{"formula": "LaGdO3", "sg": "Pnma", "xc": "r²SCAN", "nearest neighbours (Gd–O) [Å]": 2.28, "nearest neighbours (La–O) [Å]": 2.36}